Calculated properties

Task: estimate the DFT (r2SCAN) result for Be2Al2Si2P5N [P1].
Answer: longest distance from N to its first shell of neighbours 2.013 Å

Q: What does DFT (r2SCAN) give for Mg2GaPN4 [Pmn21] (-1.6% biaxial strain in the (001) plane)?
A: The longest distance from N to its first shell of neighbours is 1.667 Å and the strain normal to the (001) plane is 0.917 %.